DFT results

compound; symmetry; theory; minimum wavelength for anomalous GVD in a waveguide [nm]
Ca3Hf4O12Sr; Pm; MPB, on r2SCAN with the gap of HSE06; 561
9R-BaO3Si; -; MPB, on r2SCAN with the gap of HSE06; 503
Al2La3LiO15Sr2Ta2; R-3c; MPB, on r2SCAN with the gap of HSE06; 558